r2SCAN+rVV10 predicts that orthorhombic InNaFr2As2 (Ibam, no. 72) has a mean Bader effective charge QB of Fr of 0.68 e, a mean Bader effective charge QB of Na of 0.80 e, a mean Bader effective charge QB of In of 0.65 e and a mean Bader effective charge QB of As of -1.41 e.